Calculated properties

We ran optB86b-vdW on CaPb2O2Cl2 in C2/m and found that its atomic volume is 22.6 A^3/atom.